DFT results

PBEsol run on defect chalcopyrite zinc indium telluride finished: density = 5.838 g/cm³, mean distance to the nearest neighbour = 2.694 Å, lattice constant a = 6.102 Å, lattice constant c = 12.31 Å, mean distance from the Zn site to its 4 nearest neighbours = 2.648 Å; vs experimental value: density 5.83 g/cm³ (defect chalcopyrite), a = 6.122, c = 12.24 Å (defect chalcopyrite, 298 K)
HSE06 run on ZnAu₂SnSe₄ (space group I4̄) finished: density = 7.11 g/cm³, energy above competing phases = 75 meV/atom